First-principles data

formula  space group  functional  result
LiMg₁₄Zr  #38  GGA-PBEsol  unit-cell volume 708.8 Å³; number of formula units Z 2
Sr₂LaNpO₆  #14  r²SCAN  volume of the unit cell (Z = 2) 324.6 Å³
SrMg₂Bi₂  #164  r²SCAN+SOC  unit cell volume (Z = 1) 160.1 Å³
LiLaY₂  #166  r²SCAN  unit cell volume (hexagonal axes) 384.6 Å³; number of atoms in the cell 12; volume per atom 32.05 Å³
InGeSbO₆  #102  r²SCAN  unit-cell volume (18 atoms) 201.1 Å³
LaTiN₂  #123  TM  unit cell volume 57.63 Å³; number of formula units Z 1; volume per atom 14.41 Å³
Zr4NO  I41md  GGA-PBEsol  unit cell volume 375.8 Å³; number of atoms in the cell 24
MnIr₂  #65  r²SCAN+rVV10  volume of the conventional unit cell 165.0 Å³; number of formula units Z 4
Pb3HfTi2O9  Cm  MACE-MPA-0+D3(BJ) (machine-learned potential)  cell volume V 399.1 Å³; number of formula units Z 2; volume per atom 13.30 Å³
Hf₃MoS₄Te₂Se₂  #8  GGA-PBEsol  unit-cell volume 559.1 Å³; number of atoms in the cell 24
CoAg2Cu  C2/m  SevenNet-0 (machine-learned potential)  unit cell volume (8 atoms) 120.0 Å³
VWTiRu  #216  GGA-PBEsol  cell volume 227.3 Å³; number of atoms in the cell 16
KAu₄Cd₂  #139  r²SCAN  conventional cell volume (14 atoms) 294.1 Å³; volume per atom 21.01 Å³
SrAg₂GaSi  #107  AM05  unit-cell volume (10 atoms) 203.9 Å³; volume per atom 20.39 Å³
BeZn₃S₃Se  #8  r²SCAN  cell volume V (16 atoms) 302.6 Å³
NiTeO3  Pnma  r²SCAN  volume of the unit cell 232.0 Å³; number of atoms in the cell 20